{"formula": "La3Y3Zn3Mg2Al", "sg": "Imm2, #44", "xc": "r2SCAN+SOC", "cell volume [Å³]": 633.0, "number of atoms in the cell": 24}